trigonal As2Be2LiNa (P-3m1)
functional: DFT-r2SCAN
unit cell volume: 102.4 Å³
number of formula units Z: 1
volume per atom: 17.07 Å³

Ra2ZnN2 (I4/mmm)
functional: DFT-r2SCAN
unit cell volume (Z = 2): 244.2 Å³

tetragonal H4KNa3Pt2 (P-4m2)
functional: DFT (LDA)
unit cell volume: 170.3 Å³
number of formula units Z: 1

rhombohedral BiAlO3 (R3c)
functional: DFT-PBEsol
unit cell volume (hexagonal axes): 337.8 Å³
number of atoms in the cell: 30

hexagonal Li2MgSn (P6_3/mmc)
functional: DFT-PBE
unit cell volume (Z = 2): 175.4 Å³
volume per atom: 21.92 Å³

Cu2Ga2S5 (P63/mmc)
functional: rev-vdW-DF2
unit cell volume (Z = 2): 336.7 Å³

NiAs-type titanium(II) telluride
functional: DFT-r2SCAN
unit cell volume: 85.40 Å³
number of atoms in the cell: 4
volume per atom: 21.35 Å³

rhombohedral F3LiMoNa2O3 (R3)
functional: CHGNet 0.3.0 (machine-learned potential)
unit cell volume (hexagonal axes, Z = 3): 390.5 Å³
volume per atom: 13.02 Å³

orthorhombic As2KNaPd (Cmcm)
functional: MACE-MPA-0 (machine-learned potential)
unit cell volume (Z = 4): 503.5 Å³
volume per atom: 25.17 Å³

monoclinic K2LiNaS2 (C2)
functional: PET-OMAD-S (machine-learned potential)
unit cell volume: 304.0 Å³
number of formula units Z: 2
volume per atom: 25.33 Å³

niccolite (nickel monoarsenide)
functional: DFT-PBEsol
unit cell volume (4 atoms): 55.59 Å³

monoclinic O4PtZn2 (P2_1/m)
functional: DFT-HSE06
unit cell volume (56 atoms): 626.1 Å³
volume per atom: 11.18 Å³

Rh5AuGa4 (P4/mmm)
functional: DFT-PBEsol
unit cell volume: 138.2 Å³
number of atoms in the cell: 10

TaMoCN (R-3m)
functional: SevenNet-0 (machine-learned potential)
unit cell volume (hexagonal axes): 263.4 Å³
number of atoms in the cell: 24

cubic O6PbSnSr2 (Fm-3m)
functional: DFT-r2SCAN
unit cell volume (40 atoms): 571.5 Å³

orthorhombic CuMg (Cmcm)
functional: PET-OMAD-S (machine-learned potential)
unit cell volume: 126.1 Å³
number of atoms in the cell: 8

tetragonal AgAlMg2Se4 (I-42m)
functional: DFT-HSE06
unit cell volume: 408.2 Å³
number of formula units Z: 2

orthorhombic Ga2La2O2SSe3 (Pmc2_1)
functional: SevenNet-0 (machine-learned potential)
unit cell volume: 406.3 Å³
number of atoms in the cell: 20

tetragonal Ba2O6TiZr (P4mm)
functional: rigid-ion Morse (force field)
remark: doubtful
unit cell volume (10 atoms): 137.7 Å³
volume per atom: 13.77 Å³

orthorhombic O7Sr3Zr2 (Fmm2)
functional: DFT-HSE06
unit cell volume: 713.8 Å³
number of atoms in the cell: 48

monoclinic CdMg3PbSeTe4 (Cm)
functional: GAM
unit cell volume (Z = 2): 747.3 Å³

K2MgTiSe4 (Fddd)
functional: DFT-PBE
unit cell volume: 2096 Å³
number of formula units Z: 8

cubic BeIr2Pt6Si3 (F-43m)
functional: DFT-r2SCAN
unit cell volume (96 atoms): 1413 Å³
volume per atom: 14.72 Å³

rhombohedral BiSbSe3 (R3m)
functional: PET-OMat-S+D3(BJ) (machine-learned potential)
unit cell volume (hexagonal axes): 410.7 Å³
number of formula units Z: 3
volume per atom: 27.38 Å³

double perovskite barium zinc tungstate
functional: DFT-r2SCAN
unit cell volume: 538.9 Å³
number of formula units Z: 4

Ba2HfIrO6 (Cmmm)
functional: DFT-r2SCAN
unit cell volume: 279.6 Å³
number of formula units Z: 2

trigonal Ti2C (dititanium carbide) (P-3m1)
functional: r²SCAN+rVV10
unit cell volume: 39.53 Å³
number of atoms in the cell: 3
volume per atom: 13.18 Å³

rhombohedral Al3Mg2Rh (R-3m)
functional: PET-MAD-S 1.6 (machine-learned potential)
unit cell volume (hexagonal axes, Z = 3): 300.3 Å³
volume per atom: 16.69 Å³

CsCl-type thallium monochloride
functional: r²SCAN0
unit cell volume: 56.66 Å³
number of atoms in the cell: 2
volume per atom: 28.33 Å³

rhombohedral InTe (indium(II) telluride) (R3m)
functional: PBE+D3(BJ)
unit cell volume (hexagonal axes, Z = 6): 422.1 Å³

RhPt3 (Pm-3m)
functional: PET-MAD-S 1.6 (machine-learned potential)
unit cell volume (Z = 1): 59.88 Å³

monoclinic BaBi2O4 (C2/m)
functional: DFT-r2SCAN
unit cell volume (14 atoms): 292.3 Å³